Simulation summary

At the optB86b-vdW level, B2 Co2 Mn1 Ni1 (No. 42) (remark: another spin order may be lower) shows a net magnetic moment of 5.06 μB/formula unit.
According to r²SCAN, La2 Mn1 O6 Zn1 (No. 148) has a net magnetic moment of 0.00 μB/formula unit.
According to r²SCAN, Al1 In2 N3 (No. 36) has a net magnetic moment of 0.00 μB/formula unit.
At the GGA-PBE level, Mn1 Ni6 Pt1 (No. 123) (remark: another spin order may be lower) shows a net magnetic moment of 7.13 μB/formula unit.